Compound  Space group  Case  Functional  Remark  Result
monoclinic HfO2  P21/c  Mg on Hf's site next to N on O's site  HSE06  the host may rearrange around N_O(+3)  E_bind for (Mg(Hf)-N(O))[+] formed from Mg(Hf)[2-] + N(O)[3+] (positive = bound) 2.83 eV
AlZn₃Zr₁₂  P4/mmm, No. 123  -  r²SCAN  -  unscreened plasma energy of the conduction electrons 3.18 eV; lowest bulk plasmon energy 16.15 eV; Q_LSP (−ε′/ε″) at 633 nm 0.20; total solar absorptance of an opaque surface 37 %; fraction of daylight transmitted by a 10-nm-thick film 22 %; spectral extent of optical hyperbolicity 0.00 eV
Zn₃AlAu₂Sc₃  Cm, No. 8  -  r2SCAN+SOC  -  DOS within ~0.4 eV of EF 0.511 states/eV per atom
LaNi4Sb2  P42/mnm  -  r²SCAN  -  per-atom electron population of the occupied La(5d) states 2.5; barycentre of the filled part of the La 5d band referenced to the Fermi energy -2.92 eV; per-atom electron population of the occupied La(4f) states 0.2; barycentre of the filled part of the La 4f band referenced to the Fermi energy -1.90 eV; per-atom electron population of the occupied Ni(3d) states 8.9; barycentre of the filled part of the Ni 3d band referenced to the Fermi energy -1.64 eV
Bi2RhSe4Br  C2/m  -  r2SCAN+rVV10  -  energy above the convex hull 33 meV atom⁻¹; E_coh 3.41 eV/atom; ρ_calc 7.41 g/cc; heat of formation with spin-orbit effects included -0.453 eV/atom
Ni₅Pt  P4/mmm, No. 123  -  MACE-MPA-0 (machine-learned potential)  -  lowest optical phonon frequency at Γ (imaginary shown as negative) 82.44 cm⁻¹
crystalline Y–ZrO₂ interface, with 7 interfacial O atoms per nm²  -  -  r2SCAN with HSE06 band edges  a learned potential made the glass; doubtful  p-type barrier height 4.442 eV
P-phase copper(I) tetrathiomolybdate  -  -  r2SCAN and r2SCAN+rVV10  -  highest linear electro-optical (Pockels) coefficient 1.27 pm/V; (n³r)_max 18.7 pm/V; maximum n³r/ε with ε along the applied field 2.72 pm/V
YInS3  Pnma  -  r²SCAN  -  ρ_calc 4.73 g/cc; E_hull (compound itself excluded from the hull) 84 meV atom⁻¹; E_coh 4.58 eV/atom
Na2V3Br8  R-3m  -  r2SCAN+U+rVV10  -  per-atom electron population of the occupied V(3d) states 3.7; normalized first moment of the occupied V 3d projected density of states about the VBM -0.85 eV; per-atom electron population of the occupied Br(4p) states 5.5; normalized first moment of the occupied Br 4p projected density of states about the VBM -3.07 eV
chalcopyrite CuBSe₂  -  native selenium interstitial (Seᵢ), in the growth that favours it most  r2SCAN with HSE06 band edges  -  defect formation energy at the valence band maximum (q = +1) 3.48 eV; defect formation energy at the valence band maximum (q = 0) 3.55 eV; defect formation energy at the valence band maximum (q = -1) 5.95 eV; defect formation energy at the valence band maximum (q = -2) 7.66 eV
Cu₃Co  I4/mmm, No. 139  -  HSE06  -  DOS within ~0.2 eV of EF 0.236 states/eV per atom; spin polarization near the Fermi level -7.73 %; largest on-site spin moment 1.972 Bohr magnetons
Rh₅La₂B₄  Fmmm, No. 69  -  r²SCAN  -  imaginary part of the dielectric constant due to interband transitions at 0.5 eV 34; imaginary part of the dielectric constant due to interband transitions at 0.75 eV 29; imaginary part of the dielectric constant due to interband transitions at 1 eV 33; imaginary part of the dielectric constant due to interband transitions at 1.25 eV 29; imaginary part of the dielectric constant due to interband transitions at 1.5 eV 26; imaginary part of the dielectric constant due to interband transitions at 2 eV 20
Cu2AlS3  Cc  -  r²SCAN  -  mean atomic volume 18.1 A^3/atom
sodium bisulphate (NaHSO₄)  P2₁/c, No. 14  electrons  r2SCAN+SOC  -  Seebeck coefficient at 300 K and a carrier concentration of 1e+18 cm⁻³ -417 μV/K; Seebeck coefficient at 300 K and a carrier concentration of 1e+19 cm⁻³ -225 μV/K; Seebeck coefficient at 300 K and a carrier concentration of 1e+20 cm⁻³ -74 μV/K
CoMn₂Ge  F-43m, No. 216  at 8 GPa  r²SCAN  doubtful  mean atomic volume 11.5 A^3/atom
Ga₄SrO₇  C2/c, No. 15  neutral gallium vacancy defect (VGa), site 8f at 0.12 0.44 0.76, Ga-rich  r²SCAN  -  defect formation energy without geometry optimisation 10.64 eV; total moment difference (final − initial) 1 Bohr magnetons
LiAsSe₂  Cc, No. 9  arsenic-on-selenium antisite (AsSe), site 4a at 0.26 0.29 0.28, in the growth that favours it most  r2SCAN with HSE06 band edges  -  formation energy for EF in the middle of the band gap 0.76 eV
Zn₂NiCo  P4/mmm, No. 123  -  r²SCAN  -  NN Ni–Zn separation 2.48 Å; NN Co–Zn separation 2.55 Å
C8H8Cu2N8  P21/c  Si on N's site, site 4e at 0.32 0.04 0.6  r2SCAN+rVV10 with HSE06 band edges  -  unpaired electron count at charge +1 0.00; unpaired electron count at charge 0 1; unpaired electron count at charge -1 0.00
Pt₁₂CuMnTa₂  I4/mmm, No. 139  +1% biaxial strain in the (001) plane  SCAN+rVV10  -  DOS within ~0.4 eV of EF 0.563 states/eV per atom; spin polarization near the Fermi level 4.93 %; largest on-site spin moment 4.181 Bohr magnetons
Al₄Mn₅Ta  P4/mmm, No. 123  -  r²SCAN  -  Drude plasma frequency 2.78 eV; RMS Fermi velocity 3.28 ×10⁵ m/s; product of electrical resistivity ρ and carrier mean free path λ 23.1 ×10⁻¹⁶ Ω m²; plasma frequency along the direction where it is lowest 2.08 eV; ωp,max 3.07 eV; ρ × λ (best axis) 18.9 ×10⁻¹⁶ Ω m²
V₃Nb₂B₆  Cmmm, No. 65  -  r²SCAN  -  Drude plasma frequency 4.15 eV; RMS Fermi velocity 4.39 ×10⁵ m/s; product of electrical resistivity ρ and carrier mean free path λ 13.3 ×10⁻¹⁶ Ω m²; plasma frequency along the direction where it is lowest 3.65 eV; ωp,max 4.40 eV; ρ × λ (best axis) 11.3 ×10⁻¹⁶ Ω m²
AlLiFr₂As₂  Ibam, No. 72  -  HSE06  -  theoretical Eg (direct) 1.83 eV; theoretical SOC-corrected band gap 1.68 eV; theoretical lowest direct bandgap including spin-orbit interaction 1.68 eV
AlNiIrFe  Pmmm, No. 47  -  PBEsol  -  DOS within ~0.2 eV of EF 0.871 states/eV per atom; average band velocity magnitude at EF 2.807 10⁵ m/s; spin polarization near the Fermi level -54.19 %; isotropic shear modulus μ (Hill approximation) 83.34 GPa; E_Hill 221.6 GPa; largest on-site spin moment 2.752 Bohr magnetons
SnCaBa  Pnma, No. 62  electrons  HSE06+SOC  -  max. power factor/τ (Seebeck magnitude ≥ 100 μV/K, T = 300 K) 3.2 ×10¹⁰ W/(m K² s); max. power factor/τ (Seebeck magnitude ≥ 100 μV/K, T = 600 K) 9.1 ×10¹⁰ W/(m K² s)
Au₁₂AgPd₃  P4/mmm, No. 123  -  r²SCAN  -  C_abs/V of a small sphere in water (400–700 nm) 23 μm²/μm³; C_abs/V of a small sphere in water (700–1350 nm) 4.9 μm²/μm³
antiperovskite GaCr₃N  -  -  LDA  -  mean atomic volume 10.5 A^3/atom
Li2AcPO  Cmcm  -  r²SCAN  -  electron density-of-states effective mass 0.66 mₑ; CB effective density of states at 300 K 1.3e+19 per cm³; spacing of the two lowest CBs 2.05 eV; effective hole mass 0.56 mₑ; mdh* 0.91 mₑ; Nv at 300 K 2.2e+19 per cm³
orthorhombic CaBr₂(100)/rhombohedral Cs₂O(0001) interface  -  -  r2SCAN+rVV10  -  work of separation 0.14 J/m2; shortest nearest-neighbour distance across the interface 3.95 Å; interface dipole (ID) 1.46 eV
Rh₂Ba₂GeSi  P4mm, No. 99  -  HSE06  -  theoretical E_gap 0.00 eV
RbSi₂O₅H  Pna2₁, No. 33  -  r²SCAN  -  m*h,∥c 9.0 mₑ; hole effective mass along [100] 14 mₑ; effective hole mass parallel to b 20 mₑ